Computed values

Calculations on ordered Hf₀.₅Zr₀.₅Ir [Cmcm, orthorhombic] with DFT-r2SCAN yield a Fermi-level DOS projected onto Hf 5d orbitals (per eV per Hf atom) of 0.26, a Fermi-level DOS projected onto Zr 4d orbitals (per eV per Zr atom) of 0.21 and a Fermi-level DOS projected onto Ir 5d orbitals (per eV per Ir atom) of 0.20.